Simulation summary

formula, symmetry, method, electronic DOS at the Fermi energy [per eV per atom]
In3AgSr3, #12, r2SCAN, 0.63
Ga4Pd3La2Ge, #115, r2SCAN, 0.56
Al5Zn4Ag2, #55, r2SCAN, 0.27
Al2Ni2Y, #139, r2SCAN, 0.65